{"formula": "potassium hexachloromolybdate(IV)", "sg": "C2/m", "xc": "r2SCAN+U+rVV10", "formation energy per atom [eV per atom]": -1.7, "experiment": "K2MoCl6 (Fm-3m): formation enthalpy = -1464 kJ/mol"}
{"formula": "CdCa₂O₃", "sg": "Immm", "xc": "SevenNet-0 (machine-learned potential)", "formation energy per atom [eV per atom]": -2.4}
{"formula": "Rb3Ta2AsS11", "sg": "Cc", "xc": "r2SCAN0", "formation energy per atom [eV per atom]": -1.0}
{"formula": "La₄PoTe₃", "sg": "Pm3̄m", "xc": "BEEF-vdW", "formation energy per atom [eV per atom]": -1.5}
{"formula": "ZnRh₄Zr₂Sc", "sg": "R3̄m", "xc": "TM", "remark": "doubtful: it includes the strain energy of another functional's geometry", "formation energy per atom [eV per atom]": -0.8}
{"formula": "Ga₅PAs₃Sb", "sg": "Imm2", "xc": "PET-OMat-S (machine-learned potential)", "formation energy per atom [eV per atom]": -0.3}
{"formula": "Ta₃NpLi₄N₈", "sg": "R3̄m", "xc": "r2SCAN", "formation energy per atom [eV per atom]": -1.2}
{"formula": "InSb₂Se₄Br", "sg": "C2/m", "xc": "HSE06", "formation energy per atom [eV per atom]": -0.5}
{"formula": "Ba4Nb6O19", "sg": "I23", "xc": "r2SCAN+rVV10", "formation energy per atom [eV per atom]": -3.1}
{"formula": "Pt2PdSe6", "sg": "P-31m", "xc": "HSE06+D3(BJ)", "remark": "doubtful: it includes the strain energy of another functional's geometry", "formation energy per atom [eV per atom]": -0.4}
{"formula": "ZrAu₂K₂Te₄", "sg": "C2", "xc": "WC", "remark": "doubtful: it includes the strain energy of another functional's geometry", "formation energy per atom [eV per atom]": -0.6}
{"formula": "Mg3BiI3", "sg": "Pm", "xc": "HSE06", "formation energy per atom [eV per atom]": -0.9}
{"formula": "Al₃Ni₂La", "sg": "Cmcm", "xc": "r2SCAN", "formation energy per atom [eV per atom]": -0.7}
{"formula": "ZrTiSe2H2Br2", "sg": "R3m", "case": "2 + 2 superlattice", "xc": "LDA", "remark": "doubtful: it includes the strain energy of another functional's geometry", "formation energy per atom [eV per atom]": -1.3}
{"formula": "Al₃Zn₄Rh₄Ir₄Ge", "sg": "P4̄2m", "xc": "r2SCAN+SOC", "remark": "doubtful: it includes the strain energy of another functional's geometry", "formation energy per atom [eV per atom]": -0.7}
{"formula": "aluminium sulphide", "sg": "R3̄c", "xc": "HSE06", "formation energy per atom [eV per atom]": -1.2, "experiment": "Al2S3 (P61): formation enthalpy = -724 kJ/mol (single crystal, 298 K)"}
{"formula": "Pt₂Hf", "sg": "Cmcm", "xc": "r2SCAN+SOC", "formation energy per atom [eV per atom]": -1.1}
{"formula": "Fe₂Sr₃O₅", "sg": "Cmmm", "xc": "r2SCAN+U", "formation energy per atom [eV per atom]": -2.4}
{"formula": "Tl3InTe2", "sg": "Cm", "xc": "LDA", "remark": "doubtful: it includes the strain energy of another functional's geometry", "formation energy per atom [eV per atom]": -0.2}
{"formula": "VHfS₄", "sg": "C2/m", "xc": "r2SCAN+D3(BJ)", "formation energy per atom [eV per atom]": -1.4}
{"formula": "CsRuO₆Cl", "sg": "P1̄", "xc": "r2SCAN", "formation energy per atom [eV per atom]": -0.9}
{"formula": "Sc₈C₃NS₃", "sg": "R3̄m", "xc": "r2SCAN", "formation energy per atom [eV per atom]": -1.5}
{"formula": "Ca4Cl3FAt4", "sg": "I-42m", "xc": "rev-vdW-DF2", "formation energy per atom [eV per atom]": -2.2}
{"formula": "HfLu₂O₅", "sg": "C2/c", "xc": "PBEsol", "formation energy per atom [eV per atom]": -3.6}